At the PBEsol+SOC level, Fe7Co (I4/mmm) shows a net magnetic moment of 18.64 μB/formula unit.
At the HSEsol level, NpGa₂ (Fd3̄m, cubic) (remark: another spin order may be lower) shows a net magnetic moment of 4.18 μB/formula unit.
According to r²SCAN, Ru₈BeGa₂₃ (C2/m, monoclinic) has a net magnetic moment of 0.00 μB/formula unit.
At the MS-B86bl level, Fe₂PtPd₃Ir₂ (Pmmm, orthorhombic) (remark: another spin order may be lower) shows a net magnetic moment of 8.41 μB/formula unit.